Crystal, Symmetry, Functional, Result
ZnHf6Se2, P-62m, r2SCAN meta-GGA, worst-axis ρ0λ 30.8 ×10⁻¹⁶ Ω m²
Co6Hf5Sc, Immm, r2SCAN meta-GGA, worst-axis ρ0λ 19.0 ×10⁻¹⁶ Ω m²; current spin polarisation P 69 %
Sb3Te2Se2, C2/m, r2SCAN+rVV10, worst-axis ρ0λ 41.7 ×10⁻¹⁶ Ω m²
Ga2AuCa3, Cmmm, r2SCAN meta-GGA, worst-axis ρ0λ 14.8 ×10⁻¹⁶ Ω m²